Simulation summary

[r2SCAN with HSE06 band edges] interface between CoSn₂ and AlN(0001) (remark: this method failed its lab check): Schottky barrier Φ_n = 1.58 eV, Schottky barrier Φ_p = 4.02 eV
[HSE06] La impurity at the Ni site of the NiSi₂(001)/Si(001) heterointerface, 1.69×10¹⁴ per cm² (remark: another sort of site lies lower; the Fermi level reaches a band edge; a lone dopant may differ; an idealized interface; the same calculation in r2SCAN failed its lab check): electron injection barrier at the contact = -0.03 eV, φ_B,p = 1.18 eV
[r2SCAN+rVV10 with HSE06 band edges] Fm-3m Au(111) on Pm-3m CsPbF3(100) (remark: this method failed a lab check: a barrier's change between two metals on one substrate): Schottky barrier Φ_n = 2.59 eV, Schottky barrier Φ_p = 0.171 eV
[r2SCAN with hybrid band edges] Ge–HfTiO₄ interface (remark: a learned potential made the glass; this method failed its lab check): conduction band offset (HfTiO₄ minus Ge) = 1.588 eV, valence band offset (barrier for holes from Ge into HfTiO₄) = 2.921 eV